Simulation summary

[r2SCAN] CaCu2In (space group P4/mmm): cell volume (Z = 1) = 76.16 Å³
[HSE06] SrBiAsS6 (space group P312): cell volume V = 230.8 Å³, number of atoms in the cell = 9
[HSE06] AgCuS (space group Cmcm): unit cell volume = 230.6 Å³, number of atoms in the cell = 12
[PBEsol] ZrOS (space group P2_13): unit cell volume (Z = 4) = 185.1 Å³
[PBEsol] In4As3Sb (space group R3m): unit cell volume (hexagonal axes, 24 atoms) = 715.3 Å³
[EAM (force field)] Co5Ag3 (space group Imm2): unit-cell volume (16 atoms) = 217.1 Å³, volume per atom = 13.57 Å³
[r2SCAN+rVV10] Rh3Si2Te4 (space group P2_1/c): cell volume = 371.9 Å³, number of atoms in the cell = 18
[r2SCAN] TaRuSb (space group F-43m): volume of the unit cell = 233.0 Å³, number of formula units Z = 4, volume per atom = 19.42 Å³